Simulation summary

Li₆LaSb₂As (R3m, rhombohedral) | HSE06 | calculated band gap 0.7 eV